First-principles data

When a (01-12)-oriented AgSbTe2 surface in R-3m is calculated with r²SCAN+rVV10, the γ_surf is 0.41 J/m2.